First-principles data

DFT-PBEsol gives CdIn2Te2Se2 (space group C2) a lowest zone-center optical phonon frequency (negative if imaginary) of 47.00 1/cm.
DFT-r2SCAN gives Co4PdAl5 (space group P4/mmm) a compression modulus of 176 GPa.
DFT-HSE06 predicts that a Be–Be defect pair (Be_B–Be_B) in c-BN has a binding energy Eb (Fermi energy at mid-gap, positive if bound) of -0.80 eV and a binding energy Eb (Fermi energy at the conduction band edge, positive if bound) of -0.80 eV.
DFT-r2SCAN predicts that tau-boride Co20Al3B6 has an elastic shear modulus of 109 GPa and a Young's modulus of elasticity of 280 GPa.
DFT-r2SCAN predicts that Zr9Ni11 (space group I4/m) has a calculated density of 7.68 g/cm³.
r²SCAN+rVV10 with HSE06 band edges gives Pm-3m BaSnO3(100) on Pna21 BiInO3(110) a VBO (BaSnO3 relative to BiInO3) of -1.22 eV and a CBO (BaSnO3 relative to BiInO3) of -2.47 eV.
optB86b-vdW predicts that Hf2TaIn (space group P4/mmm) has an atomic volume of 20.6 Å³/atom.
DFT-r2SCAN predicts that SrZrTeO6 (space group P312) (600 K) has a size of cubic forces relative to harmonic forces in per cent for classical thermal motion of 20, a 4ph percentage of the scattering rate of heat-carrying modes of 11 and a tunnelling contribution as a percentage of thermal conductivity of 11.
r²SCAN+rVV10 gives the Sb (0001)–orthorhombic perovskite-type LaInO3 (001) interface an interfacial distance of 2.00 Å.
DFT-r2SCAN predicts that YAgOTe (space group P4/nmm) (at 300 K) has a median speed of heat-carrying phonons along the lowest-κ direction of 1.6 km/s and a median phonon scattering time for heat-carrying modes in the direction of poorest heat conduction of 7.9 ps.
r²SCAN+rVV10 gives CsBa2I5 (space group Immm) an atomic volume of 48.2 Å³/atom.
DFT-r2SCAN predicts that RhPd2 (space group Immm) has an Im ε_inter at ħω = 0.5 eV of 78, an Im ε_inter at ħω = 0.75 eV of 78, an Im ε_inter at ħω = 1 eV of 80, an Im ε_inter at ħω = 1.25 eV of 51, an Im ε_inter at ħω = 1.5 eV of 38 and an Im ε_inter at ħω = 2 eV of 24.
DFT-r2SCAN gives TbBS3 (space group Pna21) (remark: signs depend on the cell's orientation) a r42 (ionic) of -1.46 pm/V, a r23 (ionic) of -1.14 pm/V, a r33 (ionic) of 0.30 pm/V, a r13 (ionic) of -0.34 pm/V and a r51 (ionic) of -0.47 pm/V.
r²SCAN+rVV10 predicts that Ba6TeSe4 (space group Cmcm) (300 K) has a median speed of heat-carrying phonons along the lowest-κ direction of 0.86 km/s and a median phonon scattering time for heat-carrying modes in the direction of poorest heat conduction of 15 ps.
r²SCAN+rVV10 predicts that PdAu2Te6 (space group P-31m) has a volume-normalised absorption cross-section of a small spherical particle in water over 400–700 nm of 15 μm²/μm³ and a volume-normalised absorption cross-section of a small spherical particle in water over 700–1350 nm of 1.8 μm²/μm³.
PBEsol with the coupling to phonons gives NaBi2 (space group Cmmm) a Sommerfeld coefficient of 5.00 mJ/(mol K²).
MACE-MPA-0 (machine-learned potential) gives Fe3Co2Ni7 (space group Pmmm) a modulus of rigidity (Hill average) of 99.88 GPa, an E_VRH of 256.9 GPa and a Poisson's ratio (Hill) of 0.286.
OFR2 gives ZrSiS (space group P4/nmm) an E_form of -1.32 eV/atom.
DFT-r2SCAN predicts that Cu3Ag2Al2 (space group C2/m) has a CIELAB lightness L* of 80, a color coordinate a* of 5, a CIE b* of 5 and a C* of 7.
DFT-HSE06 predicts that AgCu2F8 (space group P21/c) has a size of the largest magnetic moment inside any silver atomic sphere of 0.64 μB.
r²SCAN+U gives RbK2CrF8 (space group P2/m) a Vzz at the Rb nucleus of 3.70 ×10²¹ V/m², an asymmetry parameter of the electric field gradient at Rb of 0.26, a Rb quadrupolar coupling magnitude of 11.9 MHz, a highest Rb NQR frequency of 6.03 MHz, a Vzz at the K nucleus of -1.33 ×10²¹ V/m² and an asymmetry parameter of the electric field gradient at K of 0.98.
r²SCAN+rVV10 predicts that Tl3BiCl6 (space group P42/m) has a calculated density of 5.92 g/cm³.
r²SCAN+U and HSE06 gives beta-NiB4O7 a total (electronic + ionic) dielectric constant of 7.1.
SevenNet-0+D3(BJ) (machine-learned potential) gives CsAuO2 (space group C2/m) a lowest zone-center optical phonon frequency (negative if imaginary) of 39.44 1/cm.